DFT results

Crystal; Space group; Method; Remark; Magnetic moment [μB per formula unit]
FeCuSbAsO6; No. 146; PBEsol; another spin order may be lower; 2.98
Sr2CoO4; No. 4; r2SCAN+U; -; 0.00